DFT results

Calculations on rhombohedral (CH6N3)(BF4) in R3m, No. 160 with r2SCAN+rVV10 yield a distance to the next valence band of 0.00 eV.
With r2SCAN+D3(BJ), we obtain for monoclinic Zr2TiHfSe8 in C2, No. 5 a mean distance from the Se site to its 3 nearest neighbours of 2.649 Å.
Calculations on InSb4Te7 in P-3m1 with r2SCAN+rVV10 yield an absorption of a small sphere in water (400 to 700 nm) of 7.4 μm²/μm³ and an absorption of a small sphere in water (700 to 1350 nm) of 2.3 μm²/μm³.
Calculations on orthorhombic ErSi (erbium monosilicide) in Pnma, No. 62 with r2SCAN yield a shear modulus of 74.7 GPa, a Young's modulus of 179 GPa, a Poisson ratio of 0.20, a density of 7.80 g/cm³, a hydrostatic bulk modulus of 99.7 GPa and a universal anisotropy index of 0.21. Experiment gives it a density of 7.874 g/cm³ (FeB type, X-ray).
With r2SCAN, we obtain for ZnGeO3 in Pca21 a net magnetic moment of 0.0 μB per atom.
Calculations on rhombohedral HgK4Sb2 in R-3m, No. 166 with r2SCAN+rVV10 shifted to the HSE06 gap yield a calculated onset above band gap of 0.48 eV, an onset of direct absorption at 10 per μm of 2.33 eV, a direct absorption at 589 nm of 1.8 per μm and an efficiency of an ideal solar cell 0.5 μm thick by direct absorption of 18.8 %.
With HSE06+SOC, we obtain for electrons in Bi3SbO7 in P-1 a Seebeck coefficient at 900 K (doping 1e+18 per cm³) of -690 μV/K, a Seebeck coefficient at 900 K (doping 1e+19 per cm³) of -492 μV/K, a Seebeck coefficient at 900 K (doping 1e+20 per cm³) of -296 μV/K and a Seebeck coefficient at 900 K (doping 1e+21 per cm³) of -114 μV/K.
With r2SCAN+rVV10, we obtain for rhombohedral NdTlS2 in R-3m, No. 166 a bulk modulus of 49 GPa.
Calculations on ZnIrSbO6 in P42nm with HSE06 yield a sizes of the largest moments within atomic spheres (Ir) of 0.88 μB and a sizes of the largest moments within atomic spheres (O) of 0.13 μB.
With r2SCAN, we obtain for orthorhombic W3Rh2O12 in Cmm2, No. 35 a volume of 12 Å³ per atom.
With r2SCAN, we obtain for tetragonal CdHg2 in I4/mmm, No. 139 a states at the Fermi level of 0.28 per eV per atom.
Calculations on hexagonal SnCu2Mg4Ge in P-6m2, No. 187 with HSE06 (remark: doubtful: it includes the strain energy of another functional's geometry) yield a formation energy of 0.0 eV per atom.
With r2SCAN, we obtain for ScCuSn in P-62m a nearest neighbours (Cu–Sn) of 2.65 Å and a nearest neighbours (Sc–Sn) of 2.93 Å.
With r2SCAN+rVV10 shifted to the HSE06 gap, we obtain for trigonal IrPtI6Br in P312, No. 149 a refractive index at long wavelengths of 3.20, an electronic permittivity of 10.2, a refractive index at 589 nm of 2.80, a birefringence at long wavelengths of 0.123, a birefringence at 589 nm of 0.086 and an onset of direct absorption at 1 per μm of 1.33 eV.
Calculations on NiMn3O8 in R-3m with r2SCAN+U+rVV10 yield a magnetisation of 0.85 T.
Calculations on Mo4CoP in I422 with PBEsol yield a formation energy of -0.3 eV per atom.
Calculations on barium incorporated on the indium site in amorphous InGaZnO4 (site-averaged) with r2SCAN (remark: the same calculation in HSE06 failed its lab check; a learned potential made the glass) yield a transition level above valence band (0/-1) of 0.33 eV.
With LAK, we obtain for tetragonal GaCdPt2 in P4/mmm, No. 123 a calculated band gap of 0.0 eV.
With r2SCAN, we obtain for orthorhombic Ni10HfSr in Pmmm, No. 47 a calculated band gap of 0.0 eV.
Calculations on cubic OsKO3 in Pm-3m, No. 221 with r2SCAN yield a net magnetic moment of 0.0 μB per atom.
Calculations on Sn2IF3 in C2221 with r2SCAN yield an electronic permittivity of 4.48, an ionic permittivity of 22.2, a refractive index of 2.12, a birefringence of 0.205, a reflectance below the gap of 0.128 and an electronic polarisability of 18.0 Å³ per formula unit.
Calculations on melt-quenched amorphous Sb40S32Se28 with r2SCAN+rVV10 (remark: a learned potential made the glass) yield a density of 4.62 g/cm³.
Calculations on rhombohedral FeNiO3 in R3, No. 146 with r2SCAN+U yield a magnetisation of 0.48 T.
With r2SCAN+rVV10, we obtain for a sheet of monoclinic ZrHfS2Te2 in P2/m, No. 10 (2-layer stack) a mean distance to the nearest neighbour of 2.653 Å, a height between the outermost atoms of 10.29 Å and a mean spacing of the layers of 6.523 Å.
With r2SCAN, we obtain for monoclinic Eu3VO8H3 in P2_1/m, No. 11 a magnetisation of 1.27 T and a spin polarisation at Fermi level of 100 %.
Calculations on monoclinic VMg2Br6 in C2/m, No. 12 with r2SCAN+U+rVV10 yield a net magnetic moment of 0.0 μB per atom.
Calculations on orthorhombic TiHf3Zr2O2 in Imm2, No. 44 with PBEsol yield a density of states within about 0.4 eV of the Fermi level of 0.518 states/eV per atom, a shear modulus (Hill average) of 83.09 GPa, a Young's modulus (Hill average) of 210.1 GPa, a highest zone-centre vibration of the computed cell of 543.1 cm⁻¹, an energy of mixing from ZrTi2O and ZrHf2O in the Cmmm structure of 9.807 meV/atom and a Poisson's ratio (Hill average) of 0.264.
With HSE06, we obtain for γ-SnCu3 in Fm-3m, No. 225 a formation energy of 0.0 eV per atom. As measured, SnCu3 (phase not stated) has a formation enthalpy of -8 kcal/mol, or -0.087 eV/atom (298 K).
With r2SCAN+rVV10, we obtain for tetragonal BiZnBaAs in I4/mmm, No. 139 a field gradient Vzz (As) of -4.49 ×10²¹ V/m², a field gradient's asymmetry (As) of 0.00, a quadrupole coupling size (As) of 33.7 MHz and a highest NQR line (As) of 16.9 MHz.
With r2SCAN, we obtain for monoclinic HfAg2As2O6 in C2/m, No. 12 an elastic constant (C11) of 54.3 GPa, an elastic constant (C12) of 33.3 GPa, an elastic constant (C13) of 14.8 GPa, an elastic constant (C22) of 154 GPa, an elastic constant (C23) of 64.1 GPa and an elastic constant (C33) of 154 GPa.
With the bands' velocities (r2SCAN, with PBEsol's spin-orbit correction), we obtain for Y2SiTe in R-3m a plasma energy in r2SCAN of 1.77 eV.
Calculations on a vacancy on the indium sublattice (VIn) in beta-indium monoselenide (at the chemical potential limit most favorable to the defect) with r2SCAN+rVV10 with HSE06 band edges yield a formation energy with Fermi level at valence band top (charge +1) of 2.96 eV, a formation energy with Fermi level at valence band top (charge 0) of 2.34 eV and a formation energy with Fermi level at valence band top (charge -1) of 2.38 eV.